Simulation summary

## ordered Na0.5Li0.5BeSb in P-3m1
WC results
hole effective mass (harmonic mean over directions): 0.299 m_0

## Nb4Li4SO7 in Cm, +1.5% biaxial strain in the (001) plane
r2SCAN meta-GGA results
hole effective mass (harmonic mean over directions): 0.726 m_0
E(ε) − E(0): 4.114 meV per atom
mean biaxial stress (tension positive): 4.419 GPa

## Ga3BP3As in Amm2
rev-vdW-DF2 results
hole effective mass (harmonic mean over directions): 0.194 m_0

## CsRbCa2Sb2 in P4mm
MS0 results
remark: doubtful
hole effective mass (harmonic mean over directions): 2.567 m_0

## Al3As2Sb in I-4m2
WC results
hole effective mass (harmonic mean over directions): 0.203 m_0

## NaKCsSb in P-3m1
r2SCAN meta-GGA results
hole effective mass (harmonic mean over directions): 0.880 m_0

## Ti2ZrSrO7 in C2
HSE06 hybrid DFT results
remark: doubtful
hole effective mass (harmonic mean over directions): 3.330 m_0

## Sc3Bi2LaO9 in Cm
DFT (PBEsol) results
hole effective mass (harmonic mean over directions): 1.181 m_0

## C4Br2F6Te in C2/c, at 6 GPa
rev-vdW-DF2 results
hole effective mass (harmonic mean over directions): 1.388 m_0

## Zn3Be2S4Se in I-4m2
r2SCAN+D4 results
hole effective mass (harmonic mean over directions): 0.445 m_0

## C7H9NO2S in P1
r2SCAN+rVV10 results
remark: doubtful
hole effective mass (harmonic mean over directions): 4.160 m_0

## SnPSe in Pnna, -3% biaxial strain in the (001) plane
r2SCAN+rVV10 results
hole effective mass (harmonic mean over directions): 0.586 m_0
E(ε) − E(0): 13.38 meV per atom
mean biaxial stress (tension positive): -2.638 GPa

## Gd2Si2O7 (gadolinium disilicate) in C2/m
HSE12 results
remark: doubtful
hole effective mass (harmonic mean over directions): 1.975 m_0

## α-elemental nitrogen in Pa-3, at 2 GPa
HSE06+D3 results
remark: doubtful: two programs disagree under rev-vdW-DF2
hole effective mass (harmonic mean over directions): 7.990 m_0

## Al3GaS3Se3 in R3
r2SCAN meta-GGA results
hole effective mass (harmonic mean over directions): 0.846 m_0
G_Hill: 45.71 GPa
aggregate Young's modulus Y (VRH): 117.4 GPa
elastic stiffness constant C11: 160.5 GPa
elastic stiffness constant C12: 66.02 GPa

## CaB4O7 (calcium tetraborate) in Cmcm, +3.6% biaxial strain in the (001) plane, other dimensions held
r2SCAN meta-GGA results
remark: doubtful
hole effective mass (harmonic mean over directions): 2.787 m_0

## Ga3Al3S6TeSe2 in Cm
DFT-LDA results
hole effective mass (harmonic mean over directions): 0.717 m_0

## ZnInGaS3Te in P1
WC results
hole effective mass (harmonic mean over directions): 0.341 m_0

## Cu3NaSe2 in P-3m1
mBJ results
hole effective mass (harmonic mean over directions): 0.738 m_0

## ordered AlP0.6Sb0.4 in R3m
r2SCAN meta-GGA results
hole effective mass (harmonic mean over directions): 0.267 m_0

## Zn2Be2MgS5 in R3m
DFT (PBEsol) results
hole effective mass (harmonic mean over directions): 0.516 m_0
G_Hill: 32.47 GPa
aggregate Young's modulus Y (VRH): 85.59 GPa
elastic stiffness constant C11: 127.4 GPa
elastic stiffness constant C12: 50.97 GPa

## CuCsI2 in P4/nmm
r2SCAN meta-GGA results
hole effective mass (harmonic mean over directions): 0.767 m_0

## SnPb3SeTe3 in R3m
r2SCAN meta-GGA results
remark: doubtful
hole effective mass (harmonic mean over directions): 0.109 m_0

## ordered Cs2Cd0.5Zn0.5Ge in C2/m, on the lattice of Cs4CdZnPb2
r2SCAN meta-GGA results
remark: doubtful
hole effective mass (harmonic mean over directions): 0.873 m_0